DFT results

Calculations on tetragonal BeHg4Se5 (I-4, No. 82) with PET-OMAD-S (machine-learned potential) yield a volume of the unit cell (Z = 2) of 515.0 Å³.

With PET-OMAD-S (machine-learned potential), we obtain for Li3PS2Se2 (P21) a volume of the unit cell (Z = 2) of 331.6 Å³.

Calculations on monoclinic InSiTe3 (C2/m, No. 12) with r2SCAN+rVV10 yield a volume of the unit cell (Z = 4) of 633.2 Å³.

With r2SCAN+rVV10, we obtain for triclinic PtIBr (P-1, No. 2) a volume of the unit cell of 173.5 Å³, a number of atoms in the cell of 6 and a volume per atom of 28.91 Å³.

Calculations on NaH (Fm-3m) with optB88-vdW yield a volume of the unit cell (8 atoms) of 110.5 Å³ and a volume per atom of 13.81 Å³.

With GGA-PBEsol, we obtain for tetragonal ScTiCu4GaAl (P4/mmm, No. 123) a volume of the unit cell (8 atoms) of 109.4 Å³.

With PET-OMAD-S (machine-learned potential), we obtain for In3AlAs2P2 (Fmm2) a volume of the unit cell of 810.9 Å³, a number of formula units Z of 4 and a volume per atom of 25.34 Å³.

Calculations on orthorhombic La2MnNi9 (Cmmm, No. 65) with r²SCAN yield a volume of the unit cell of 344.4 Å³, a number of formula units Z of 2 and a volume per atom of 14.35 Å³.

With r2SCAN+rVV10, we obtain for tetragonal diniobium pentoxide (Nb2O5) (I4/mmm, No. 139) a volume of the unit cell (14 atoms) of 262.7 Å³.

Calculations on cubic NiInSn (F-43m, No. 216) with HSE yield a volume of the unit cell (12 atoms) of 232.7 Å³.

Calculations on cubic YScAuAg (F-43m, No. 216) with vdW-DF3-opt1 yield a volume of the unit cell of 336.0 Å³, a number of formula units Z of 4 and a volume per atom of 21.00 Å³.

With HSE12+SOC, we obtain for orthorhombic BaSrRu4P4 (Cmmm, No. 65) a volume of the unit cell of 378.0 Å³ and a number of atoms in the cell of 20.

With r2SCAN+rVV10, we obtain for tetragonal Ca2Au2SeTeF2 (P4mm, No. 99) a volume of the unit cell (8 atoms) of 152.7 Å³ and a volume per atom of 19.09 Å³.

With SevenNet-0+D3(BJ) (machine-learned potential), we obtain for 15R-zinc monosulfide (R3m, No. 160) a volume of the unit cell (hexagonal axes) of 585.5 Å³ and a number of atoms in the cell of 30.

Calculations on D022 TaPt3 (I4/mmm, No. 139) with GGA-PBEsol yield a volume of the unit cell of 123.0 Å³ and a number of atoms in the cell of 8.

With HSE, we obtain for ZrScRh10 (C2/m) a volume of the unit cell (24 atoms) of 346.3 Å³.

Calculations on tetragonal nickelous oxide (NiO) (P4_2/mmc, No. 131) with WC yield a volume of the unit cell (Z = 2) of 38.58 Å³.

With HSE, we obtain for orthorhombic SrCdH4F8 (F222, No. 22) a volume of the unit cell of 647.5 Å³, a number of atoms in the cell of 56 and a volume per atom of 11.56 Å³.

Calculations on layered perovskite dirubidium manganese tetrafluoride with PET-OMat-S (machine-learned potential) yield a volume of the unit cell of 261.2 Å³ and a number of formula units Z of 2.

Calculations on orthorhombic Cs4OCl2 (Cmmm, No. 65) with r2SCAN+rVV10 yield a volume of the unit cell (14 atoms) of 615.4 Å³ and a volume per atom of 43.96 Å³.

With WC, we obtain for PtCu (P4/mmm) a volume of the unit cell of 26.60 Å³ and a number of formula units Z of 1.

Calculations on hexagonal Ti3V2Si3 (P6_3/mcm, No. 193) with GGA-PBEsol yield a volume of the unit cell of 223.8 Å³ and a number of formula units Z of 2.

With r2SCAN+U, we obtain for monoclinic CuCrTiO4 (Cm, No. 8) a volume of the unit cell (42 atoms) of 459.1 Å³.

With r²SCAN, we obtain for trigonal YPd3Cu8 (P3m1, No. 156) a volume of the unit cell of 162.2 Å³ and a number of formula units Z of 1.

With SG4, we obtain for monoclinic PtAl7 (P2/m, No. 10) a volume of the unit cell of 123.9 Å³ and a number of formula units Z of 1.

Calculations on monoclinic ScInGa2O6 (Cm, No. 8) with GGA-PBEsol yield a volume of the unit cell (20 atoms) of 241.6 Å³.

With rVV10, we obtain for orthorhombic Sn3CuO4 (Amm2, No. 38) a volume of the unit cell (16 atoms) of 292.4 Å³.

With revTPSS, we obtain for cubic Ta3PtN (Pm-3m, No. 221) a volume of the unit cell of 73.39 Å³ and a number of formula units Z of 1.

Calculations on orthorhombic TiVGe4 (F222, No. 22) with LDA yield a volume of the unit cell of 347.8 Å³ and a number of atoms in the cell of 24.

Calculations on hexagonal Ta2SiB (P6_3/mmc, No. 194) with N12 yield a volume of the unit cell of 111.7 Å³ and a number of atoms in the cell of 8.

With r²SCAN, we obtain for hexagonal TaRh3 (P6_3/mmc, No. 194) a volume of the unit cell (8 atoms) of 115.4 Å³.

Calculations on tetragonal LuMoF6 (P4/m, No. 83) with r²SCAN yield a volume of the unit cell (Z = 1) of 144.2 Å³.